Crystal & Symmetry & System & Theory & Result \\
\hline
tetragonal Al2TeSe4 & No. 87 & at T = 600 K & r2SCAN+rVV10 & κ_lat 2.4 W/m-K; κL (isotopically pure) 2.4 W/m-K; lattice thermal conductivity κL for 100 nm grains 1.7 W/m-K; lattice component of thermal diffusivity 1.5 mm²/s; isochoric heat capacity per unit volume 1.57 MJ/(m³ K); heat-capacity-weighted anharmonic linewidth (% of frequency) 2.7 \\
Ca2MoO4 & Pbca & at 300 K & r2SCAN+U & κ_lat 5.7 W/m-K; κL (isotopically pure) 5.8 W/m-K; lattice thermal conductivity κL for 100 nm grains 4.2 W/m-K; lattice component of thermal diffusivity 2.3 mm²/s; isochoric heat capacity per unit volume 2.52 MJ/(m³ K); heat-capacity-weighted anharmonic linewidth (% of frequency) 2.0 \\
rhombohedral Sc3SnS6 & No. 148 & at T = 300 K & r²SCAN & κL along a 3.6 W/m-K; lattice thermal conductivity κl in the b direction 3.6 W/m-K; c-axis lattice thermal conductivity 3.6 W/m-K \\
monoclinic CuGaTeSe & No. 9 & at T = 300 K & r2SCAN+rVV10 & κL along a 8.7 W/m-K; lattice thermal conductivity κl in the b direction 8.3 W/m-K; c-axis lattice thermal conductivity 9.1 W/m-K \\
cubic Ca4As2Se & No. 227 & at T = 300 K & r2SCAN+rVV10 & κ_lat 4.2 W/m-K; κL (isotopically pure) 4.3 W/m-K; lattice thermal conductivity κL for 100 nm grains 2.6 W/m-K; lattice component of thermal diffusivity 3.5 mm²/s; isochoric heat capacity per unit volume 1.21 MJ/(m³ K); heat-capacity-weighted anharmonic linewidth (% of frequency) 1.1 \\
Ca2BrClF2 & P4mm & at 600 K & r2SCAN+rVV10 & κL along a 2.2 W/m-K; lattice thermal conductivity κl in the b direction 2.2 W/m-K; c-axis lattice thermal conductivity 0.89 W/m-K \\
orthorhombic NaCdPO4 & No. 62 & at T = 600 K & r²SCAN & κL along a 1.3 W/m-K; lattice thermal conductivity κl in the b direction 1.8 W/m-K; c-axis lattice thermal conductivity 1.6 W/m-K \\
tetragonal CoCrSbO6 & No. 102 & at T = 600 K & r2SCAN+U & κ_lat 9.3 W/m-K; κL (isotopically pure) 9.4 W/m-K; lattice thermal conductivity κL for 100 nm grains 6.9 W/m-K; lattice component of thermal diffusivity 2.5 mm²/s; isochoric heat capacity per unit volume 3.76 MJ/(m³ K); heat-capacity-weighted anharmonic linewidth (% of frequency) 2.0 \\
Sr2Mg2Sb3 & C2/m & at 600 K & r2SCAN+rVV10 & κ_lat 1.1 W/m-K; κL (isotopically pure) 1.1 W/m-K; lattice thermal conductivity κL for 100 nm grains 0.93 W/m-K; lattice component of thermal diffusivity 0.83 mm²/s; isochoric heat capacity per unit volume 1.32 MJ/(m³ K); heat-capacity-weighted anharmonic linewidth (% of frequency) 3.0 \\
orthorhombic MgSnAsP & No. 24 & at T = 300 K & r2SCAN+rVV10 & κL along a 12 W/m-K; lattice thermal conductivity κl in the b direction 13 W/m-K; c-axis lattice thermal conductivity 13 W/m-K \\
Sr4MgFe2O6S2 & P-4m2 & at 600 K & r²SCAN & κL along a 3.0 W/m-K; lattice thermal conductivity κl in the b direction 3.0 W/m-K; c-axis lattice thermal conductivity 1.3 W/m-K \\
monoclinic BaCoTeO6 & No. 5 & at T = 600 K & r2SCAN+U & κ_lat 3.0 W/m-K; κL (isotopically pure) 3.0 W/m-K; lattice thermal conductivity κL for 100 nm grains 2.5 W/m-K; lattice component of thermal diffusivity 1.1 mm²/s; isochoric heat capacity per unit volume 2.64 MJ/(m³ K); heat-capacity-weighted anharmonic linewidth (% of frequency) 3.5 \\